{"compound": "CsAlSe₂", "space_group": "#15", "system": "(001) slab, film thickness 5.5 Å", "method": "rSCAN", "surface ionization potential [eV]": 5.09}